r2SCAN+rVV10 predicts that BiGeO4 (space group P2/c) has a spin polarization of the current (negative for minority spin) of 0.00 %, an rms Fermi velocity of 3.19 10⁵ m/s, a lowest intraband plasma frequency over all polarization directions of 1.93 eV, a ρλ figure of merit of 32.8 10⁻¹⁶ Ω m², a product of bulk resistivity and mean free path along the most favourable axis of 25.0 10⁻¹⁶ Ω m² and a resistivity times electron mean free path along the axis where the product is largest of 44.0 10⁻¹⁶ Ω m².
HSE06 predicts that the barium vacancy (VBa) in rhombohedral BaCN2 (remark: further charges may be stable; By its imaginary polar vibration the perfect crystal would distort at 0 K, and these numbers are for the undistorted form) has an E(−2/−1) - E_VBM of 0.85 eV and an E_CBM - E(−2/−1) of 2.44 eV.
r2SCAN+U predicts that SrMnO2(SO4) (space group P21) (remark: the magnetic order is undecided) has a maximum local magnetic moment of 2.72 μB, a magnetisation μ_0M of 0.30 T and an energy gain of the FM state over the most stable alternative spin configuration of 0.0 meV per magnetic atom.
r²SCAN gives MgCuSn2P4 (space group I-4) a magnitude of the Cu quadrupole coupling constant of 3.73 MHz, a max. NQR freq. (Cu) of 1.86 MHz, an EFG tensor eigenvalue V_zz for P of -7.71 ×10²¹ V/m² and an asymmetry parameter of the electric field gradient at P of 0.60.
r²SCAN predicts that CoRhIrPt (space group P4mm) has a net magnetic moment μ of 0.00 Bohr magnetons per atom.
PBEsol gives SrPbSeO6 (space group P312) (same cell size and shape as SrPbTeO6) (remark: doubtful) a static dielectric constant κ of 14.8.
r2SCAN+rVV10 shifted to the HSE06 gap gives RbAuSiS3 (space group C2/m) a lowest photon energy with direct absorption coefficient α_dir ≥ 1 μm⁻¹ of 3.34 eV, a computed absorption onset relative to the band gap of 0.65 eV, a lowest photon energy with direct absorption coefficient α_dir ≥ 10 μm⁻¹ of 4.33 eV, an optical absorption coefficient for vertical transitions at a wavelength of 589 nm of 0.00 per μm and a maximum theoretical PV efficiency for a 0.5-micrometer-thick absorber (direct absorption only) of 2.2 %.
r²SCAN gives MnIrGa (space group Pnma) an occupation n_3d per Mn atom of 5.6, a centre of gravity of the occupied Mn 3d states with respect to the Fermi energy of -3.19 eV, an occupation n_5d per Ir atom of 8.1, a centre of gravity of the occupied Ir 5d states with respect to the Fermi energy of -3.02 eV, an occupation n_4s per Ga atom of 1.2 and a centre of gravity of the occupied Ga 4s states with respect to the Fermi energy of -7.72 eV.
r²SCAN predicts that Mg2NiCoSb2 (space group Ibam) has an electronic DOS in a window of about ±0.4 eV centered on the Fermi energy of 0.421 states/eV per atom, a spin polarisation near the Fermi level of -18.84 % and a highest spin moment of any atom of 1.262 μB.
r²SCAN predicts that Sm2CrMoO8 (space group I-4m2) has a net magnetic moment μ of 1.00 Bohr magnetons per atom.
r²SCAN predicts that Na2MgCuH5 (space group Cmc21) has a distance to the convex hull of 34 meV/atom, an E_coh per atom of 2.37 eV/atom and a D_calc of 2.25 g/cm3.
r2SCAN + SOC predicts that MnCoRhGe (space group F-43m) has a local orbital moment on Mn for spin quantisation along the a axis of 0.016 μB, a local orbital moment on Co for spin quantisation along the a axis of 0.033 μB and a local orbital moment on Rh for spin quantisation along the a axis of -0.007 μB.
r²SCAN gives Cu2Ga2Se3S (space group C2) (remark: signs depend on the cell's orientation) a 43 component of the linear electro-optic tensor r of -2.51 pm/V, a 32 component of the linear electro-optic tensor r of -2.46 pm/V, a 63 component of the linear electro-optic tensor r of -2.23 pm/V, a 12 component of the linear electro-optic tensor r of 2.19 pm/V, a 52 component of the linear electro-optic tensor r of -2.05 pm/V and a 41 component of the linear electro-optic tensor r of -2.02 pm/V.
HSE06 predicts that a configurationally random alloy of Cd0.5Mg0.5SiAs2 (space group I-42d) has a computed band-gap energy (incl. SOC) of 1.72 eV.
PBEsol predicts that Li2TlSbBr6 (space group R-3) has a lowest q = 0 optical phonon frequency ν_opt (minus sign if imaginary) of 33.01 cm-1, a mean clamped-ion dielectric constant of 4.392 and a zero-frequency electronic refractive index (directional average) of 2.096.
r²SCAN gives Sr2IrGa6 (space group P-3m1) a ρ × λ (worst axis) of 22.2 ×10⁻¹⁶ Ω m².
r2SCAN+U predicts that CuSeO4 (space group P-1) has a computed E_g of 2.37 eV.
HSE06 predicts that MnSnCl4 (space group Pmn21) has a computed smallest valence-to-conduction band separation at the same k-point of 4.26 eV and a computed band-gap energy (incl. SOC) of 4.08 eV.
r2SCAN+rVV10 gives Ba2MnUTe5 (space group Cmc21) a magnitude of the spin contribution to the manganese magnetic moment in the presence of SOC of 4.27 μB, a magnitude of the spin contribution to the uranium magnetic moment in the presence of SOC of 2.13 μB and a total spin moment (SOC included) of 6.90 μB per formula unit.
r2SCAN+rVV10 gives Na2PbTcCl8 (space group P2/m) a formation energy of -1.47 eV/atom.
r2SCAN+rVV10 gives Cu2MgSbSe4 (space group I-42m) an avg. Bader charge (Cu) of 0.44 e, an avg. Bader charge (Mg) of 1.63 e, an avg. Bader charge (Sb) of 0.97 e and an avg. Bader charge (Se) of -0.87 e.
r²SCAN gives Sc4ZrPd (space group P4/mmm) a number of electrons per f.u. not assigned to any atom of 0.22.
r2SCAN+U gives Cr2(PO4)I (space group P21/c) (at T = 300 K) a lattice thermal conductivity (k_L) of 2.4 W m-1 K-1, a κ_lat without phonon-isotope scattering of 2.4 W m-1 K-1, a phonon thermal conductivity κ_ph in grains of size 100 nm of 2.0 W m-1 K-1, a lattice component of thermal diffusivity of 1.2 mm²/s, an isochoric heat capacity Cv of 1.95 MJ/(m³ K) and a heat-capacity-weighted anharmonic phonon linewidth as a percentage of frequency of 1.9.
HISS gives Ir5Pd (space group P4/mmm) a computed E_g of 0.00 eV.